Computed values

[r2SCAN+rVV10] film of cubic BaZrO3(110) on cubic CoSi2(110) (remark: this method missed its lab check): optical dielectric constant of the film along the surface normal = 4.53